Task: estimate the DD-RSH-CAM result for interstitial platinum (Ptᵢ) in beta-silicon nitride (remark: further charges may be stable).
Answer: zero phonon line (electron capture at charge +1) 4.26 eV, relaxation energy (electron capture at charge +1) 1.39 eV, mean phonon energy (electron capture at charge +1) 59 meV, classical barrier to nonradiative capture (electron capture at charge +1) 1.49 eV, emission peak if radiative (electron capture at charge +1) 2.88 eV and emission width at 300 K (electron capture at charge +1) 0.75 eV

Q: What does DD-RSH-CAM give for a bromine-on-sulfur substitution (Br(S)) in molybdenite (molybdenum disulfide) (space group P6₃/mmc)?
A: The zero phonon line (hole capture at charge 0) is 0.88 eV, the relaxation energy (hole capture at charge 0) is 0.21 eV, the mean phonon energy (hole capture at charge 0) is 27 meV, the lower bound on the Huang Rhys factor (hole capture at charge 0) is 7.5, the classical barrier to nonradiative capture (hole capture at charge 0) is 0.55 eV and the emission peak if radiative (hole capture at charge 0) is 0.67 eV.

Q: What does r²SCAN with HSE06 band edges give for an yttrium vacancy (V(Y)) in CaY₂O₄ (space group Cmcm) (remark: further charges may be stable)?
A: The zero phonon line (electron capture at charge -2) is 2.84 eV, the relaxation energy (electron capture at charge -2) is 1.07 eV, the mean phonon energy (electron capture at charge -2) is 48 meV, the lower bound on the Huang Rhys factor (electron capture at charge -2) is 22.2, the classical barrier to nonradiative capture (electron capture at charge -2) is 0.73 eV and the emission peak if radiative (electron capture at charge -2) is 1.77 eV.

Q: What does r²SCAN with HSE06 band edges give for a rubidium vacancy (V(Rb)) in β-RbSmMo₂O₈ (remark: further charges may be stable)?
A: The zero phonon line (electron capture at charge 0) is 3.85 eV, the relaxation energy (electron capture at charge 0) is 1.39 eV, the mean phonon energy (electron capture at charge 0) is 56 meV, the classical barrier to nonradiative capture (electron capture at charge 0) is 1.09 eV, the emission peak if radiative (electron capture at charge 0) is 2.46 eV and the emission width at 300 K (electron capture at charge 0) is 0.74 eV.

Q: What does r²SCAN with HSE06 band edges give for a europium-on-thulium substitution (Eu(Tm)) in Ba₂TmNbO₆ (space group Fm-3m)?
A: The zero phonon line (electron capture at charge +1) is 3.33 eV, the relaxation energy (electron capture at charge +1) is 0.55 eV, the mean phonon energy (electron capture at charge +1) is 96 meV, the classical barrier to nonradiative capture (electron capture at charge +1) is 3.53 eV, the emission peak if radiative (electron capture at charge +1) is 2.78 eV and the emission width at 300 K (electron capture at charge +1) is 0.55 eV.

Q: What does r²SCAN+rVV10 with HSE06 band edges give for C on N's site in PNF2 (space group Cmc21)?
A: The zero phonon line (electron capture at charge 0) is 4.09 eV, the relaxation energy (electron capture at charge 0) is 1.18 eV, the mean phonon energy (electron capture at charge 0) is 98 meV, the classical barrier to nonradiative capture (electron capture at charge 0) is 1.79 eV, the emission peak if radiative (electron capture at charge 0) is 2.91 eV and the emission width at 300 K (electron capture at charge 0) is 0.82 eV.

Q: What does r²SCAN+rVV10 with HSE06 band edges give for Th on Cu's site in TlCuThSe3 (space group Cmcm)?
A: The zero phonon line (electron capture at charge +3) is 1.30 eV, the relaxation energy (electron capture at charge +3) is 0.37 eV, the mean phonon energy (electron capture at charge +3) is 16 meV, the lower bound on the Huang Rhys factor (electron capture at charge +3) is 23.4, the classical barrier to nonradiative capture (electron capture at charge +3) is 0.58 eV and the emission peak if radiative (electron capture at charge +3) is 0.93 eV.

Q: What does r²SCAN with HSE06 band edges give for a sodium vacancy (V(Na)) in NaBS₂O₈ (space group P2/c) (remark: further charges may be stable)?
A: The zero phonon line (electron capture at charge 0) is 6.03 eV, the relaxation energy (electron capture at charge 0) is 1.63 eV, the mean phonon energy (electron capture at charge 0) is 98 meV, the lower bound on the Huang Rhys factor (electron capture at charge 0) is 16.6, the classical barrier to nonradiative capture (electron capture at charge 0) is 2.97 eV and the emission peak if radiative (electron capture at charge 0) is 4.40 eV.

Task: estimate the r²SCAN+rVV10 with HSE06 band edges result for an antimony-on-boron substitution (Sb(B)) in hexagonal boron nitride.
Answer: zero phonon line (hole capture at charge -2) 4.66 eV, mean phonon energy (hole capture at charge -2) 76 meV and emission width at 300 K (hole capture at charge -2) 0.64 eV

Q: What does r²SCAN with HSE06 band edges give for a rubidium vacancy (V(Rb)) in beta-RbNdMo₂O₈ (remark: further charges may be stable)?
A: The zero phonon line (electron capture at charge 0) is 3.85 eV, the relaxation energy (electron capture at charge 0) is 1.43 eV, the mean phonon energy (electron capture at charge 0) is 56 meV, the lower bound on the Huang Rhys factor (electron capture at charge 0) is 25.4, the classical barrier to nonradiative capture (electron capture at charge 0) is 1.03 eV and the emission peak if radiative (electron capture at charge 0) is 2.42 eV.

Task: estimate the r²SCAN with HSE06 band edges result for an oxygen vacancy (V(O)) in ZrGe₂O₆ (space group C2/c) (site 8f at 0.13 0.49 0.95).
Answer: zero phonon line (hole capture at charge -1) 4.92 eV, relaxation energy (hole capture at charge -1) 1.33 eV, mean phonon energy (hole capture at charge -1) 61 meV, classical barrier to nonradiative capture (hole capture at charge -1) 2.44 eV, emission peak if radiative (hole capture at charge -1) 3.60 eV and emission width at 300 K (hole capture at charge -1) 0.74 eV

Q: What does r²SCAN with HSE06 band edges give for a nitrogen-on-oxygen substitution (N(O)) in BaZn₃V₂O₈(OH)₂ (space group R-3m) (site 6c at 0 0 0.21) (remark: By its imaginary polar vibration the perfect crystal would distort at 0 K, and these numbers are for the undistorted form)?
A: The zero phonon line (electron capture at charge 0) is 2.96 eV, the relaxation energy (electron capture at charge 0) is 0.80 eV, the mean phonon energy (electron capture at charge 0) is 67 meV, the lower bound on the Huang Rhys factor (electron capture at charge 0) is 11.9 and the emission peak if radiative (electron capture at charge 0) is 2.16 eV.